MACE-MPA-0 (machine-learned potential) predicts that In2Ga2BAs5 (I-4m2) has a cell volume (20 atoms) of 478.5 Å³.
r²SCAN predicts that GdMoO4Cl (C2/m, #12) has a unit cell volume (28 atoms) of 498.1 Å³.
PBEsol predicts that TiRu4Al3 (Cmmm, #65) (remark: doubtful: it relaxed to a cell whose proportions differ from the given one's by over 8%) has a volume of the conventional unit cell (32 atoms) of 430.9 Å³.
PET-MAD-S 1.6 (machine-learned potential) predicts that BaPb3Te4 (Cmmm) has a cell volume V (Z = 2) of 594.2 Å³.
LDA gives Ag2Cu3In (P-62m, #189) a cell volume (6 atoms) of 85.33 Å³.
SevenNet-0 (machine-learned potential) predicts that Sr2ZnGe2OS6 (P-421m) has a unit cell volume of 568.6 Å³ and a number of formula units Z of 2.
HSE06 gives cadmium orthosilicate (R-3, #148) a unit cell volume (hexagonal axes, Z = 18) of 1944 Å³.
MACE-MPA-0 (machine-learned potential) predicts that trimanganese tellurate (R-3, #148) has a unit cell volume (hexagonal axes) of 765.1 Å³, a number of atoms in the cell of 60 and a volume per atom of 12.75 Å³.
r²SCAN gives PdNiSi2 (Pmc2_1, #26) a conventional cell volume (Z = 2) of 106.5 Å³ and a volume per atom of 13.32 Å³.
PET-MAD-S 1.6 (machine-learned potential) gives BeCu2SiS4 (I-42m, #121) a cell volume V of 265.1 Å³ and a number of atoms in the cell of 16.
r²SCAN predicts that BaLaTe2 (R-3m, #166) has a cell volume V (hexagonal axes, Z = 3) of 460.2 Å³.
HSEsol predicts that vanadium metal (P6/mmm, #191) has a unit-cell volume (3 atoms) of 39.08 Å³.